First-principles data

Calculations on the Ca-Ag-Bi compound CaAgBi2 (space group P4/mmm) with r2SCAN+rVV10 yield a calcium 3d density of states at the Fermi energy per eV per calcium atom of 0.28, a silver 4d density of states at the Fermi energy per eV per silver atom of 0.047, a bismuth 6s density of states at the Fermi energy per eV per bismuth atom of 0.026 and a bismuth 6p density of states at the Fermi energy per eV per bismuth atom of 0.48.

Calculations on the lanthanum platinum aluminum silicide La2PtAl6Si4 (space group R-3m) with r2SCAN meta-GGA yield a lanthanum 5d density of states at the Fermi energy per eV per lanthanum atom of 0.49, a lanthanum 4f density of states at the Fermi energy per eV per lanthanum atom of 0.064, a platinum 5d density of states at the Fermi energy per eV per platinum atom of 0.084, an aluminum 3p density of states at the Fermi energy per eV per aluminum atom of 0.14 and a silicon 3p density of states at the Fermi energy per eV per silicon atom of 0.14.

Calculations on NiInNbSe3 (space group P21/m) with r2SCAN meta-GGA yield a nickel 3d density of states at the Fermi energy per eV per nickel atom of 0.20, an indium 5s density of states at the Fermi energy per eV per indium atom of 0.012, an indium 5p density of states at the Fermi energy per eV per indium atom of 0.058, a niobium 4d density of states at the Fermi energy per eV per niobium atom of 0.28 and a selenium 4p density of states at the Fermi energy per eV per selenium atom of 0.058.

With r2SCAN meta-GGA, we obtain for the Nb-Cr-Ru-Zn compound NbCrRuZn (space group F-43m) a niobium 4d density of states at the Fermi energy per eV per niobium atom of 0.067, a chromium 3d density of states at the Fermi energy per eV per chromium atom of 0.077, a ruthenium 4d density of states at the Fermi energy per eV per ruthenium atom of 0.026 and a zinc 3d density of states at the Fermi energy per eV per zinc atom of 0.002.

Calculations on Sc6Ge2PSe3 (space group C2/m) with r2SCAN meta-GGA yield a scandium 3d density of states at the Fermi energy per eV per scandium atom of 0.33, a germanium 4s density of states at the Fermi energy per eV per germanium atom of 0.001, a germanium 4p density of states at the Fermi energy per eV per germanium atom of 0.092, a phosphorus 3p density of states at the Fermi energy per eV per phosphorus atom of 0.036 and a selenium 4p density of states at the Fermi energy per eV per selenium atom of 0.042.

Calculations on the Sr-Ca-Au-Zn compound Sr2CaAu4Zn3 (space group P-4m2) with r2SCAN meta-GGA yield a strontium 4d density of states at the Fermi energy per eV per strontium atom of 0.59, a calcium 3d density of states at the Fermi energy per eV per calcium atom of 0.59, a gold 5d density of states at the Fermi energy per eV per gold atom of 0.050 and a zinc 3d density of states at the Fermi energy per eV per zinc atom of 0.006.

With r2SCAN meta-GGA, we obtain for the Sr-Ca-Pd compound Sr2Ca6Pd (space group Fm-3m) a strontium 4d density of states at the Fermi energy per eV per strontium atom of 0.64, a calcium 3d density of states at the Fermi energy per eV per calcium atom of 0.35 and a palladium 4d density of states at the Fermi energy per eV per palladium atom of 0.023.

Calculations on the Fe-Rh-In compound FeRh4In3 (space group P4/mmm) with r2SCAN meta-GGA yield an iron 3d density of states at the Fermi energy per eV per iron atom of 0.36, a rhodium 4d density of states at the Fermi energy per eV per rhodium atom of 0.36, an indium 5s density of states at the Fermi energy per eV per indium atom of 0.018 and an indium 5p density of states at the Fermi energy per eV per indium atom of 0.16.

With r2SCAN meta-GGA, we obtain for the strontium magnesium germanide SrMgGe (space group P-62m) a strontium 4d density of states at the Fermi energy per eV per strontium atom of 0.010, a germanium 4s density of states at the Fermi energy per eV per germanium atom of 0.001 and a germanium 4p density of states at the Fermi energy per eV per germanium atom of 0.025.

With r2SCAN meta-GGA, we obtain for the Cr-Ru-Rh compound Cr3RuRh4 (space group I4/mmm) a chromium 3d density of states at the Fermi energy per eV per chromium atom of 0.71, a ruthenium 4d density of states at the Fermi energy per eV per ruthenium atom of 0.65 and a rhodium 4d density of states at the Fermi energy per eV per rhodium atom of 0.56.

With r2SCAN meta-GGA, we obtain for the calcium copper silicide Ca2CuSi (space group P21/m) a calcium 3d density of states at the Fermi energy per eV per calcium atom of 0.35, a copper 3d density of states at the Fermi energy per eV per copper atom of 0.061 and a silicon 3p density of states at the Fermi energy per eV per silicon atom of 0.45.

Calculations on the Sc-Ir-Ag compound Sc3IrAg2 (space group Cmmm) with r2SCAN meta-GGA yield a scandium 3d density of states at the Fermi energy per eV per scandium atom of 0.66, an iridium 5d density of states at the Fermi energy per eV per iridium atom of 0.27 and a silver 4d density of states at the Fermi energy per eV per silver atom of 0.071.

With r2SCAN meta-GGA, we obtain for the Ru-Mo-Ga compound Ru2MoGa (space group P4/mmm) a ruthenium 4d density of states at the Fermi energy per eV per ruthenium atom of 0.52, a molybdenum 4d density of states at the Fermi energy per eV per molybdenum atom of 1.05, a gallium 4s density of states at the Fermi energy per eV per gallium atom of 0.017 and a gallium 4p density of states at the Fermi energy per eV per gallium atom of 0.060.

Calculations on ordered SrPt2Sn0.5Si1.5 (space group P-4m2) with r2SCAN meta-GGA yield a strontium 4d density of states at the Fermi energy per eV per strontium atom of 0.37, a platinum 5d density of states at the Fermi energy per eV per platinum atom of 0.27, a tin 5s density of states at the Fermi energy per eV per tin atom of 0.032, a tin 5p density of states at the Fermi energy per eV per tin atom of 0.32 and a silicon 3p density of states at the Fermi energy per eV per silicon atom of 0.39.

With r2SCAN meta-GGA, we obtain for HfPtCu (space group I4mm) a hafnium 5d density of states at the Fermi energy per eV per hafnium atom of 0.47, a platinum 5d density of states at the Fermi energy per eV per platinum atom of 0.15 and a copper 3d density of states at the Fermi energy per eV per copper atom of 0.030.

With r2SCAN meta-GGA, we obtain for the Mg-Pd-Cu compound Mg2PdCu (space group P4/mmm) a palladium 4d density of states at the Fermi energy per eV per palladium atom of 0.18 and a copper 3d density of states at the Fermi energy per eV per copper atom of 0.063.

With r2SCAN meta-GGA, we obtain for the calcium silver germanide Ca3Ag2Ge4 (space group C2/m) a calcium 3d density of states at the Fermi energy per eV per calcium atom of 0.33, a silver 4d density of states at the Fermi energy per eV per silver atom of 0.083, a germanium 4s density of states at the Fermi energy per eV per germanium atom of 0.028 and a germanium 4p density of states at the Fermi energy per eV per germanium atom of 0.48.

With r2SCAN meta-GGA, we obtain for Ta4NbGeB2 (space group I4/mcm) a tantalum 5d density of states at the Fermi energy per eV per tantalum atom of 0.43, a niobium 4d density of states at the Fermi energy per eV per niobium atom of 0.23, a germanium 4s density of states at the Fermi energy per eV per germanium atom of 0.010, a germanium 4p density of states at the Fermi energy per eV per germanium atom of 0.044 and a boron 2p density of states at the Fermi energy per eV per boron atom of 0.070.

With r2SCAN meta-GGA, we obtain for the La-Mn-Pt compound La2MnPt9 (space group P4/mmm) a lanthanum 5d density of states at the Fermi energy per eV per lanthanum atom of 0.28, a lanthanum 4f density of states at the Fermi energy per eV per lanthanum atom of 0.023, a manganese 3d density of states at the Fermi energy per eV per manganese atom of 0.21 and a platinum 5d density of states at the Fermi energy per eV per platinum atom of 0.74.

Calculations on the Ti-Rh-Pt compound TiRh2Pt5 (space group Pbam) with r2SCAN meta-GGA yield a titanium 3d density of states at the Fermi energy per eV per titanium atom of 0.29, a rhodium 4d density of states at the Fermi energy per eV per rhodium atom of 1.19 and a platinum 5d density of states at the Fermi energy per eV per platinum atom of 0.82.

Calculations on the zirconium vanadium silver nitride Zr2VAgN (space group P4/mmm) with r2SCAN meta-GGA yield a zirconium 4d density of states at the Fermi energy per eV per zirconium atom of 0.82, a vanadium 3d density of states at the Fermi energy per eV per vanadium atom of 0.57, a silver 4d density of states at the Fermi energy per eV per silver atom of 0.13 and a nitrogen 2p density of states at the Fermi energy per eV per nitrogen atom of 0.040.

With r2SCAN meta-GGA, we obtain for ordered ScMg0.5Zn1.5 (space group P4/mmm) a scandium 3d density of states at the Fermi energy per eV per scandium atom of 1.04 and a zinc 3d density of states at the Fermi energy per eV per zinc atom of 0.012.

Calculations on the Y-Mn-Ga compound YMnGa4 (space group Cmcm) with r2SCAN meta-GGA yield an yttrium 4d density of states at the Fermi energy per eV per yttrium atom of 0.51, a manganese 3d density of states at the Fermi energy per eV per manganese atom of 0.65, a gallium 4s density of states at the Fermi energy per eV per gallium atom of 0.059 and a gallium 4p density of states at the Fermi energy per eV per gallium atom of 0.26.

Calculations on Ti4WBi2 (space group I4/mcm) with r2SCAN meta-GGA yield a titanium 3d density of states at the Fermi energy per eV per titanium atom of 0.55, a tungsten 5d density of states at the Fermi energy per eV per tungsten atom of 0.10, a bismuth 6s density of states at the Fermi energy per eV per bismuth atom of 0.004 and a bismuth 6p density of states at the Fermi energy per eV per bismuth atom of 0.091.